DFT results

RbRhAs in P4/nmm by r²SCAN+rVV10 → permittivity at 633 nm (ε1) 5.0, permittivity at 633 nm (ε2) 5.0
Y3Pd2Hg4 in C2/m by r2SCAN → formation energy -0.64 eV/atom
ScZr4Pd5 in P4/mmm by r2SCAN → width of hyperbolic range 0.00 eV, mean interband ε2 from 800 to 2500 nm 32
Ta5W3 in Im-3m by EAM (force field) (remark: without LO-TO splitting) → highest zone-center phonon frequency 194 cm-1